Crystal; Symmetry; System; Functional; Remark; Result
ZnBeTe2; Pmn21; at 300 K; r2SCAN+rVV10; -; "cubic forces at classical thermal displacements percent of harmonic 18; four phonon percent of heat carrying phonons scattering 9; tunnelling percent of conductivity 0.00"
melt-quenched amorphous IGZO (In:Ga:Zn = 78:16:6); -; -; r2SCAN; a learned potential made the glass; static dielectric constant 15.701
CoAu5In2; Pmm2; -; PBEsol+DMFT; -; "largest lasting moment of a d shell in the paramagnet 1.618 μB; largest instantaneous moment of a d shell 1.849 μB"
Fe9Ga; P4/mmm; -; r2SCAN; -; "shear modulus 61 GPa; Young's modulus 163 GPa"